First-principles data

HSE06 gives C4H10Bi (#14) a theoretical band-gap energy of 3.20 eV. HSE06 + SOC gives an InGaAs (In fraction 0.8125)/AlAsSb (Sb fraction 0.875) heterostructure, strained to InP (001) a conduction-band offset (second layer minus the first layer) of 1.02 eV, a valence-band offset (first layer minus the second layer) of -0.267 eV, a theoretical Eg(first layer) of 0.421 eV and a theoretical Eg(second layer) of 1.18 eV. r2SCAN gives ZnH(OH) (#156) a bulk modulus K of 40 GPa. r2SCAN+rVV10 predicts that Au2Se (P4/nmm) (remark: without LO-TO splitting) has a maximum zone-center phonon frequency (no LO-TO splitting) of 225 cm^-1. r2SCAN gives YScO3(10-10) (#185) (O termination above YScO, O and YScO3, from the bulk band edges) a conduction band minimum below the vacuum level of 1.54 eV. r2SCAN+U gives TmNi2SbO6 (#146) (remark: 4f levels left out) a theoretical band-gap energy of 3.24 eV. HSE06 gives C13H16O (Cc) a theoretical band-gap energy of 5.02 eV. r2SCAN+rVV10 predicts that amorphous Ge2Sb2Se5 (remark: a learned potential made the glass) has an average Born effective charge of Ge of 2.22 e, an average Born effective charge of Sb of 2.45 e and an average Born effective charge of Se of -1.86 e. r2SCAN+rVV10 gives CeTe2S (#63) a Fermi-level density of states of 0.24 per eV per atom. r2SCAN predicts that Al2GeO4(OH)2 (#15) has an Al a-axis RMS displacement at 298 K of 0.065 Å, a root mean square displacement (RMSD) of Al along the crystallographic b axis at 298 K of 0.061 Å, a root-mean-square displacement of aluminum along the c axis at 298 K of 0.063 Å, a Ge a-axis RMS displacement at 298 K of 0.055 Å, a root mean square displacement (RMSD) of Ge along the crystallographic b axis at 298 K of 0.056 Å and a root-mean-square displacement of germanium along the c axis at 298 K of 0.056 Å. r2SCAN gives Pd8Al17Si4 (#88) a Fermi-level density of states of 0.27 per eV per atom. r2SCAN gives LaYRh4Ge4 (#123) a Fermi-level density of states of 0.50 per eV per atom. When Li3In2(PO4)3 (R-3) is measured, the density is 3.72 g/cm³ (hexagonal low-temperature modification, single crystal, calculated from lattice parameters). r2SCAN gives Li3In2(PO4)3 (R-3) an E_above_hull of 8 meV/atom, an E_coh per atom of 5.07 eV atom⁻¹ and a mass density of 3.63 g cm⁻³. r2SCAN+rVV10 gives neutral Vac_Ga (site 5 of 5) in ordered In0.375Ga0.625Se0.75S0.25 (#156) (48-atom simulation cell, with respect to the elemental phases) (remark: doubtful: it includes the strain energy of another functional's geometry) a defect formation energy of 3.04 eV. PBEsol predicts that Ba2CaMgZn2Se6 (C2/m) has a static εr of 13.7. DD-PBE0 gives neutral Tl_Br in TlCdAsBr6 (#149) (simulation box of 27 atoms) (remark: doubtful) a theoretical widest DOS gap near the Fermi level EF of 2.378 eV.